ordered VReS₁.₅Te₂.₅ in P3m1
functional: rVV10
unit-cell volume: 277.2 Å³
number of atoms in the cell: 12

rock-salt titanium(IV) carbide
functional: DFT-PBEsol
unit cell volume (8 atoms): 79.18 Å³

cubic aluminium nitride in F4̄3m
functional: DFT-PBE
cell volume (8 atoms): 85.72 Å³

Cd₆Ni intermetallic in R3̄
functional: DFT-r2SCAN
cell volume (hexagonal axes): 400.2 Å³
number of formula units Z: 3